Simulation summary

DFT (LDA) run on SnGeS4 in No. 65 finished: min. optical phonon freq. at Γ (imag. as negative) = -104.8 cm⁻¹
DFT (r2SCAN) run on Zr7In3 in No. 12 finished: bulk modulus = 98 GPa